First-principles data

HfPdCuIn in Imm2, no. 44 | DFT-r2SCAN | volume of the conventional unit cell (Z = 2): 134.6 Å³
δ′-niobium nitride | DFT-PBEsol | volume of the conventional unit cell: 42.58 Å³ | number of formula units Z: 2
Pr₂TiAlO₆ in R3̄, no. 148 | r2SCAN+rVV10 (remark: doubtful: the cell isn't fully relaxed) | volume of the unit cell (hexagonal axes): 337.4 Å³ | number of atoms in the cell: 30
KMoO4 in I41/a | DFT-PBE | cell volume V: 412.6 Å³ | number of formula units Z: 4 | volume per atom: 17.19 Å³
Be (beryllium) in P6₃/mmc, no. 194 | RPBE | unit cell volume: 16.22 Å³ | number of atoms in the cell: 2 | volume per atom: 8.110 Å³
Li₂NiMnTi₂O₈ in C2/m, no. 12 | r2SCAN+U | conventional cell volume: 287.0 Å³ | number of atoms in the cell: 28
Lu₃CuGeS₇ in P6₃, no. 173 | DFT-r2SCAN | cell volume V: 474.2 Å³ | number of atoms in the cell: 24 | volume per atom: 19.76 Å³
Ca₂MgAu₃ in R3̄m, no. 166 | DFT-r2SCAN | conventional cell volume (hexagonal axes, Z = 3): 389.3 Å³
RbScTi₂O₆ in I4̄2m, no. 121 | DFT-r2SCAN | cell volume V (20 atoms): 227.3 Å³
HfNbVIrO₈ in Pmmm, no. 47 | DFT-PBEsol | unit cell volume (12 atoms): 133.7 Å³ | volume per atom: 11.14 Å³
Sn₆H₁₆O₄P₂ in P1̄, no. 2 | HSE06+D3 | conventional cell volume (Z = 1): 456.3 Å³
Fe₄Ni₁₅Si in P4/mmm, no. 123 | DFT-r2SCAN | unit cell volume (Z = 1): 215.4 Å³
LiSrAl₃N₄ (strontium lithium nitridoaluminate) in P1̄, no. 2 | BLYP | volume of the unit cell: 431.6 Å³ | number of formula units Z: 4 | volume per atom: 11.99 Å³
YGa₅N₆ in C2/m, no. 12 | PET-OMat-S (machine-learned potential) | conventional cell volume: 257.7 Å³ | number of atoms in the cell: 24
Li2TaNbO6 in R3 | DFT (LDA) | unit cell volume (hexagonal axes): 305.7 Å³ | number of formula units Z: 3
CeHg in Pm3̄m, no. 221 | DFT-r2SCAN | volume of the conventional unit cell: 55.18 Å³ | number of atoms in the cell: 2